Computed values

PtSi on BeTe(110) by r²SCAN with HSE06 band edges (remark: this method failed a lab check: a barrier's change between two contacts on one III–V crystal; this method failed a lab check: a barrier's change between two nitrides or other such compounds on Si or Ge) => Schottky barrier to the conduction band 1.72 eV, Schottky barrier to the valence band 0.685 eV
ZrNi3 on top of BP(001) by r²SCAN with HSE06 band edges (remark: this method failed its lab check) => Schottky barrier to the conduction band 1.19 eV, Schottky barrier to the valence band 0.76 eV
Hf3Si2(100)/Sc2Se3(001) by r²SCAN+rVV10 with HSE06 band edges (remark: this method failed a lab check: a barrier's change between two metals on one substrate) => Schottky barrier to the conduction band 0.19 eV, Schottky barrier to the valence band 1.06 eV
monolayer WS2 contacted by HfTe2 by r²SCAN+rVV10 with HSE06 band edges (remark: this method failed a lab check: a barrier's change between two contacts, against spectra) => Schottky barrier to the conduction band 1.047 eV, Schottky barrier to the valence band 1.019 eV
RhSb on top of AlGaN2(0001) by r²SCAN with HSE06 band edges (remark: this method failed its lab check) => Schottky barrier to the conduction band 1.10 eV, Schottky barrier to the valence band 3.09 eV
Ca5Ge3 on top of c-BN(110) by r²SCAN with HSE06 band edges (remark: this method failed its lab check) => Schottky barrier to the conduction band 1.93 eV, Schottky barrier to the valence band 3.85 eV
Rh on top of InAs(110) by r²SCAN with HSE06 band edges (remark: this method failed a lab check: a barrier's change between two contacts on one III–V crystal; this method failed a lab check: a barrier's change between two nitrides or other such compounds on Si or Ge) => Schottky barrier to the conduction band -0.507 eV, Schottky barrier to the valence band 0.756 eV
TiN(100)/CaCd2Sb2(10-11) by r²SCAN+rVV10 with HSE06 band edges (remark: this method failed a lab check: a barrier's change between two metals on one substrate) => Schottky barrier to the conduction band 0.17 eV, Schottky barrier to the valence band 0.41 eV